DFT results

With r2SCAN+rVV10, we obtain for RbNaB2O4 (P21/m) a unit cell volume of 225.9 Å³, a number of formula units Z of 2 and a volume per atom of 14.12 Å³.

With PET-OMAD-S (machine-learned potential), we obtain for Zn2Mg2STe3 (Cm) a conventional cell volume of 445.3 Å³ and a number of formula units Z of 2.

Calculations on YC2 (C2/m) with r2SCAN+SOC yield a unit cell volume of 158.5 Å³ and a number of formula units Z of 4.

With r2SCAN+rVV10, we obtain for BiAlO3 (bismuth aluminum oxide) (R-3) a cell volume (hexagonal axes, Z = 6) of 422.4 Å³ and a volume per atom of 14.08 Å³.

With r2SCAN, we obtain for Ta3FeB7 (Cmcm) a unit cell volume of 392.9 Å³ and a number of atoms in the cell of 44.

With r2SCAN, we obtain for Na3BaLaO4 (P21/m) a conventional cell volume of 309.8 Å³ and a number of formula units Z of 2.

Calculations on CaBi2O4 (calcium bismuth oxide) (Pbam) with r2SCAN+rVV10 yield a cell volume V of 515.2 Å³, a number of atoms in the cell of 28 and a volume per atom of 18.40 Å³.

With r2SCAN, we obtain for La5Ni2Si3 (lanthanum nickel silicide) (P63/m) a cell volume of 993.6 Å³, a number of atoms in the cell of 40 and a volume per atom of 24.84 Å³.

Calculations on Sc2HfO (scandium hafnium oxide) (Cmmm) with r2SCAN+rVV10 yield a volume of the unit cell (Z = 2) of 136.7 Å³ and a volume per atom of 17.09 Å³.

Calculations on Tl3InU2Se6 (C2/m) with r2SCAN+rVV10 yield a volume of the conventional unit cell of 696.5 Å³ and a number of atoms in the cell of 24.

With PBEsol, we obtain for La4Ir3Ge (Pmm2) a volume of the unit cell (Z = 1) of 191.0 Å³.

Calculations on CrB-type scandium monosilicide with PBEsol yield a unit-cell volume of 141.3 Å³ and a number of atoms in the cell of 8.

Calculations on B1 magnesium sulfide with PET-OMAD-S (machine-learned potential) yield a cell volume V (8 atoms) of 138.8 Å³.

With SevenNet-0 (machine-learned potential), we obtain for the Ag-In compound Ag2In (Cmcm) a conventional cell volume (12 atoms) of 235.4 Å³ and a volume per atom of 19.61 Å³.

With PBEsol, we obtain for GeSiCSn (P3m1) a unit-cell volume of 73.38 Å³, a number of atoms in the cell of 4 and a volume per atom of 18.34 Å³.

Calculations on Pd8ZnBi2 (C2/m) with r2SCAN yield a conventional cell volume (22 atoms) of 370.3 Å³.